Computed values

Ta2Hf (P-62m); DFT (r2SCAN); volume of the unit cell (Z = 2) 117.4 Å³